Calculated properties

YRh2B2 in Fddd, orthorhombic, on the lattice of CaRh2B2
functional: OFR2
computed band gap Eg: 0.00 eV

IF5 in Cmc21, orthorhombic, at 2 GPa
functional: HSE06+D3
computed band gap Eg: 6.27 eV

RbHIF7 in P-1
functional: HSE06
computed band gap Eg: 6.47 eV

Mg2SiO4 in Cmc21
functional: GW (G₀W₀@r2SCAN)
computed band gap Eg: 8.33 eV
measured: Mg2SiO4 (forsterite, olivine, Pnma): band gap = 8.8 eV (approximate)